Calculations on 1L-MoSSe (Se side down) on a RuAl(110) electrode with r2SCAN+rVV10 yield a unrelaxed work of separation of 1.25 J/m², a spacing of 2.51 Å, a work function of the contact of 4.83 eV and a change of vacuum level on adding the sheet of 0.396 eV.
Calculations on Th3UC4 in P4/mmm with r2SCAN+rVV10 yield a formation energy of -0.4 eV/atom.
Calculations on Al4CuPtCa2 in No. 38 with r2SCAN yield a field gradient Vzz (Cu) of -1.32 ×10²¹ V/m², a quadrupole coupling size (Cu) of 7.05 MHz and a highest NQR line (Cu) of 3.55 MHz.
Calculations on AlFeMn in No. 42 with PBEsol yield a volume of 11 Å³/atom.
With r2SCAN+rVV10, we obtain for C11H11NO2 in No. 4 an elastic constant (C46) of -1.5 GPa.
With r2SCAN, we obtain for Al3Cu2Sr in No. 63 a permittivity at 633 nm (ε1) of 2.5 and a permittivity at 633 nm (ε2) of 26.
Calculations on AlIn3N3As in No. 156 with rMS-RPBEl yield a density of states within about 0.2 eV of the Fermi level of 0.156 states/eV per atom.
With r2SCAN+SOC, we obtain for ordered K0.5Na0.5BaBr3 in No. 146 (-0.75% isotropic strain within the (0001) plane) a volume of 39 Å³/atom.
Calculations on the (101) surface of Rh2TiAl in I4/mmm (ending in half a plane of Rh over Ti) with r2SCAN yield a work function of 4.0 eV.
As measured, unstrained CdSe (zincblende, F-43m) has a band gap of 1.7 eV (300 K). Calculations on zinc-blende CdSe (-3% isotropic strain within the (111) plane) with HSE06 yield a calculated band gap of 1.4 eV.
With r2SCAN, we obtain for FeMgSc2C in No. 123 a magnetic moment of 0.0 μB/atom.
With PBEsol, we obtain for Zr6BSi2 in P-62m (on the lattice of Ti6BSi2) a resistivity at 300 K of 60 μΩ cm.